Calculated properties

CaSn₂ [R-3m] (temperature: 1050, phases: both) was studied in r²SCAN+rVV10, where its ΔH_fus at 1050 K (AIMD) equals 52.2 kJ/mol, its AIMD relative volume change from crystal to melt at 1050 K equals -2.5 %, its liquid density at 1050 K from ab initio molecular dynamics equals 4.85 g/cm³, its AIMD mean self-diffusion coefficient of the liquid at 1050 K equals 1.7 10⁻⁵ cm²/s, its electronic density of states at the Fermi level of the liquid at 1050 K from ab initio molecular dynamics equals 0.47 per eV and atom and its DFT-MD volume of the crystalline solid at 1050 K equals 32.48 Å3/atom.